Calculated properties

* CSi3 in P3m1: DFT-LDA cell volume (4 atoms) 57.27 Å³
* beta1-Ni<sub>3</sub>Si: MACE-MPA-0 (machine-learned potential) unit cell volume 43.08 Å³, number of formula units Z 1
* KCaAs in P63/mmc: HSEsol unit cell volume (Z = 2) 158.2 Å³, volume per atom 26.37 Å³
* ZrIn<sub>2</sub> in I4<sub>1</sub>/amd: PET-OMat-S (machine-learned potential) cell volume V (Z = 8) 542.4 Å³, volume per atom 22.60 Å³
* Ca6SeTeS4 in C2: HSE06 hybrid DFT unit cell volume (Z = 2) 605.2 Å³
* Y2In3N5 in R-3m: GGA-PBEsol cell volume (hexagonal axes) 395.8 Å³, number of atoms in the cell 30, volume per atom 13.19 Å³
* Sr<sub>2</sub>TiSnO<sub>6</sub> in P4/mmm: GGA-PBEsol unit-cell volume (Z = 1) 126.4 Å³
* TiO2(B) in C2/m: SevenNet-l3i5 (machine-learned potential) conventional cell volume (24 atoms) 293.5 Å³